First-principles data

Cu2In3PdY3 in P-62m, No. 189 by PET-MAD-S 1.6 (machine-learned potential) (remark: doubtful: it relaxed to a cell whose proportions differ from the given one's by over 8%) => shear modulus (Hill average) 32.97 GPa, Young's modulus (Hill average) 86.28 GPa, elastic constant C11 117.8 GPa, elastic constant C12 37.79 GPa, elastic constant C13 69.29 GPa, elastic constant C33 87.37 GPa
AlB4P3Sb2 in Imm2, No. 44 by PET-MAD-S 1.6 (machine-learned potential) => shear modulus (Hill average) 82.58 GPa, Young's modulus (Hill average) 202.1 GPa, Poisson's ratio (Hill average) 0.224, Vickers hardness (empirical estimate) 12.47 GPa, longitudinal speed of sound in a polycrystal 7.331 km/s, transverse speed of sound in a polycrystal 4.373 km/s
CuAlTe2 in I-42d by PET-OMat-S (machine-learned potential) => shear modulus (Hill average) 21.31 GPa, Young's modulus (Hill average) 55.98 GPa, elastic constant C11 67.40 GPa, elastic constant C12 40.87 GPa, elastic constant C13 41.51 GPa, elastic constant C33 67.31 GPa
ordered HgSe0.2Te0.8 in R3m, No. 160 by Stillinger-Weber (force field) => shear modulus (Hill average) 15.06 GPa, Young's modulus (Hill average) 40.54 GPa, elastic constant C11 66.12 GPa, elastic constant C12 34.21 GPa, elastic constant C13 31.60 GPa, elastic constant C33 68.30 GPa
MoPd5 in P-62m by PET-OMAD-S (machine-learned potential) => shear modulus (Hill average) 72.06 GPa, Young's modulus (Hill average) 195.2 GPa, elastic constant C11 326.7 GPa, elastic constant C12 177.9 GPa, elastic constant C13 155.8 GPa, elastic constant C33 381.9 GPa
BaRaSe2 in P4/mmm, No. 123, 1/1 SL by PBEsol+SOC => shear modulus (Hill average) 21.21 GPa, Young's modulus (Hill average) 53.85 GPa, Poisson's ratio (Hill average) 0.269, longitudinal speed of sound in a polycrystal 3.380 km/s, transverse speed of sound in a polycrystal 1.899 km/s, elastic Debye temperature 189.2 K
FeIr4Mg3 in P4/mmm, No. 123 by MACE-MPA-0 (machine-learned potential) => shear modulus (Hill average) 80.77 GPa, Young's modulus (Hill average) 210.0 GPa, elastic constant C11 299.5 GPa, elastic constant C12 84.10 GPa, elastic constant C13 138.1 GPa, elastic constant C33 253.2 GPa
HfSe4Zn2 in I-42m, No. 121 by GGA-PBEsol => shear modulus (Hill average) 15.69 GPa, Young's modulus (Hill average) 40.83 GPa, elastic constant C11 47.81 GPa, elastic constant C12 28.34 GPa, elastic constant C13 26.32 GPa